{"compound": "rhombohedral La3YO6", "space_group": "R-3, No. 148", "system": "substitutional N impurity at the O site, site 18f at 0.03 0.21 0.41, in the growth that favours it most", "method": "r2SCAN with HSE06 band edges", "midgap formation energy [eV]": 1.49}
{"compound": "beta-divanadium pentoxide", "system": "O interstitial", "method": "HSE06", "E(+/0) - E_VBM [eV]": 2.18, "E_CBM - E(+/0) [eV]": 0.71}